DFT results

We ran r2SCAN+U on Mg2FeO4 [Cmmm] and found that its linear pressure coefficient of E_g is 10.7 meV/GPa, its calculated band gap volume deformation potential is -1.42 eV, its calculated direct band gap deformation potential ∂E_g,dir/∂ln V is -1.37 eV, its d(log moment)/d(log volume) is 0.43 and its bulk modulus of elasticity is 133 GPa.